Calculated properties

- Al<sub>2</sub>Y<sub>6</sub>C (space group Fm-3m): r2SCAN formation energy -0.38 eV per atom
- YbTaO4 (space group P2/c), (001) surface, ending in half a plane of O over O, YbTa, O and 2 O, from the bulk band edges: HSE06 surface ionization energy 8.82 eV
- FrIn(SO4)2 (space group C2/m): r2SCAN shifted to the HSE06 gap refractive index at 589 nm (at 17° from a) 1.59, refractive index at 589 nm (along b) 1.60, refractive index at 589 nm (at 11° from c) 1.62
- β-manganese pyrovanadate (space group C2/m), (1 1 1)-oriented surface, top layer O, then O, from the bulk band edges: r2SCAN+U surface electron affinity 5.39 eV [experiment: Mn2V2O7 (phase not stated): surface electron affinity 3.9 eV (intrinsically n-doped film, UPS and optical gap)]
- NiGdB<sub>5</sub>O<sub>10</sub> (space group P2<sub>1</sub>/c): r2SCAN+U effective density of valence states at 300 K 6e+20 per cm³, distance to the next valence band of its spin 0.00 eV, distance to the valence top of the other spin 0.17 eV
- niobium indium carbide MAX phase (space group P6<sub>3</sub>/mmc): r2SCAN resistivity at 300 K 24.2 μΩ cm
- AlGaSeS (space group P3m1): HSE06+D3 lattice constant a 3.668 Å, lattice constant c 8.115 Å, density 3.648 g/cm³, mean distance to the nearest neighbour 2.384 Å, mean spacing of the layers 8.115 Å
- Mo<sub>4</sub>Y<sub>2</sub>BaO<sub>16</sub> (space group C2/c): r2SCAN+rVV10 theoretical band gap 3.61 eV
- NpSr<sub>2</sub>K<sub>3</sub>O<sub>6</sub> (space group C2/m): r2SCAN+U energy above hull 0.0 meV/atom, density 4.94 g/cm³
- Zn<sub>2</sub>Cd<sub>2</sub>Se<sub>3</sub>Te (space group Pm), +6.75% [001]/[010] shear strain: r2SCAN (remark: without LO-TO splitting) highest zone-center phonon frequency 207 cm⁻¹
- BiY<sub>2</sub>K<sub>3</sub>O<sub>6</sub> (space group C2/m): r2SCAN shifted to the HSE06 gap with spin–orbit coupling refractive index at long wavelengths 2.00, electronic permittivity 3.99, refractive index at 589 nm 2.07, birefringence at long wavelengths 0.122, birefringence at 589 nm 0.131, Abbe number 19
- CuPt<sub>3</sub>Ca<sub>2</sub>As<sub>4</sub> (space group P-4m2): r2SCAN nearest neighbours (Pt–As) 2.45 Å, nearest neighbours (Cu–As) 2.55 Å, nearest neighbours (Ca–As) 3.25 Å
- Ca3Mg4Ga4 (space group Immm): r2SCAN (remark: metallic, and in good metals electrons carry most of the heat) electronic thermal conductivity by Wiedemann Franz at 300 K 22 W/(m K), bulk over shear modulus 1.69, longitudinal sound speed 4.97 km/s, transverse sound speed 2.86 km/s, mean sound speed 3.17 km/s, Debye temperature 330 K, minimum lattice thermal conductivity 0.72 W/(m K)
- La12RhIr6 (space group R-3): r2SCAN plasma frequency 1.86 eV, rms Fermi velocity 2.50 ×10⁵ m/s, resistivity times mean free path 37.9 ×10⁻¹⁶ Ω m², lowest plasma frequency 1.82 eV, highest plasma frequency 1.94 eV, resistivity times mean free path along best axis 34.5 ×10⁻¹⁶ Ω m²
- Ag<sub>2</sub>BeGeTe<sub>3</sub>Se (space group P1), (001) in-plane biaxial strain of +3%, no out-of-plane cell relaxation: PET-OMAD-S (machine-learned potential) lowest optical phonon at the zone centre (negative if imaginary) 34.93 cm⁻¹
- Ga2Si2O7 (space group C2/m): r2SCAN formation energy -2.54 eV per atom